DFT results

InGaAlSb$_{3}$ [P3m1]
functional: GGA-PBEsol
unit-cell volume: 368.0 Å³
number of formula units Z: 2
volume per atom: 30.66 Å³

Ba$_{2}$Zr$_{2}$N$_{5}$ [P4/mmm]
functional: SevenNet-0 (machine-learned potential)
unit-cell volume (9 atoms): 164.2 Å³
volume per atom: 18.24 Å³

Mo4W5 [C2/m]
functional: GGA-PBEsol
unit-cell volume: 280.0 Å³
number of formula units Z: 2
volume per atom: 15.56 Å³

Ta$_{2}$Mo$_{4}$CN$_{5}$ [P3m1]
functional: r²SCAN
unit-cell volume (12 atoms): 124.5 Å³

L12 Cu$_{3}$Au [Pm$\bar{3}$m]
functional: GGA-PBEsol
unit-cell volume: 51.94 Å³
number of atoms in the cell: 4

La$_{2}$CuScS$_{5}$ [Cmc2$_{1}$]
functional: r²SCAN
unit-cell volume (Z = 4): 762.1 Å³
volume per atom: 21.17 Å³

lead manganite [P6$_{3}$mc]
functional: r²SCAN+U
unit-cell volume: 138.1 Å³
number of atoms in the cell: 10
volume per atom: 13.81 Å³

La4Al2O [I4/mmm]
functional: r²SCAN
unit-cell volume: 404.3 Å³
number of atoms in the cell: 14